Calculated properties

Q: What does PET-OMat-S+D3(BJ) (machine-learned potential) give for trigonal AsSeBr in P3m1, #156?
A: The cell volume V is 77.36 Å³ and the number of formula units Z is 1.

Q: What does r²SCAN give for triclinic BaPbSiO3(SeO3) in P1, #1?
A: The conventional cell volume is 327.4 Å³ and the number of atoms in the cell is 20.

Q: What does MACE-MPA-0 (machine-learned potential) give for CdZn4Te5 in P3m1?
A: The unit cell volume (20 atoms) is 624.1 Å³.

Q: What does r²SCAN give for Th3Cu2Ge4 in C2/m?
A: The volume of the conventional unit cell is 380.5 Å³, the number of atoms in the cell is 18 and the volume per atom is 21.14 Å³.

Q: What does PBEsol give for orthorhombic Ir2Ni12CuAg in Cmmm, #65?
A: The cell volume (32 atoms) is 363.6 Å³.

Q: What does r²SCAN give for trigonal MgCdZn2S4 in P3m1, #156?
A: The unit cell volume is 173.9 Å³ and the number of formula units Z is 1.

Q: What does r2SCAN+D3(BJ) give for monoclinic ordered Zr0.5Hf0.5Se2 in P2/m, #10?
A: The volume of the unit cell (6 atoms) is 151.8 Å³ and the volume per atom is 25.30 Å³.

Q: What does r2SCAN+rVV10 give for PbPo in Fm-3m?
A: The unit-cell volume (8 atoms) is 289.8 Å³ and the volume per atom is 36.22 Å³.

Q: What does PET-OMat-S (machine-learned potential) give for trigonal Fe2Sn in P-3m1, #164?
A: The unit cell volume (Z = 1) is 45.07 Å³.

Q: What does PBE give for rhombohedral MgSnO3 in R32, #155?
A: The volume of the conventional unit cell (hexagonal axes) is 350.0 Å³, the number of atoms in the cell is 30 and the volume per atom is 11.67 Å³.

Q: What does r²SCAN give for Na3AlV2O8 in P-3m1?
A: The unit cell volume is 168.3 Å³ and the number of atoms in the cell is 14.

Q: What does PBE+D3(BJ) give for monoclinic VPtS4 in P2/m, #10?
A: The cell volume V (6 atoms) is 104.2 Å³.

Task: estimate the r²SCAN result for cubic Lu3AlO in Pm-3m, #221.
Answer: volume of the unit cell 96.46 Å³ and number of atoms in the cell 5

Task: estimate the PBE result for rhombohedral RuCo in R-3m, #166 (remark: not the ground state).
Answer: cell volume (hexagonal axes) 74.68 Å³ and number of atoms in the cell 6

Task: estimate the r²SCAN result for orthorhombic KBa3Nd2Zn12 in Imm2, #44.
Answer: unit cell volume (Z = 2) 897.5 Å³ and volume per atom 24.93 Å³

Task: estimate the PET-OMat-S (machine-learned potential) result for CsCl-type CaPd in Pm-3m, #221.
Answer: volume of the unit cell (2 atoms) 44.38 Å³